C1 N1 Zr2 (space group P4/mmm, tetragonal) was studied in r2SCAN meta-GGA, where its volume of the unit cell equals 50.22 Å³, its number of formula units Z equals 1 and its volume per atom equals 12.56 Å³.

Al1 S1 (space group Pnnm, orthorhombic) was studied in r2SCAN meta-GGA, where its volume of the unit cell (8 atoms) equals 185.4 Å³.

Within r2SCAN meta-GGA, SrHfZr2N4 (space group R3m) is found to have a volume of the unit cell (hexagonal axes, 24 atoms) of 313.9 Å³ and a volume per atom of 13.08 Å³.

Within PET-OMat-S (machine-learned potential), Cl6 Hg1 Mn1 Na2 (space group R3, rhombohedral) is found to have a volume of the unit cell (hexagonal axes, 30 atoms) of 743.5 Å³.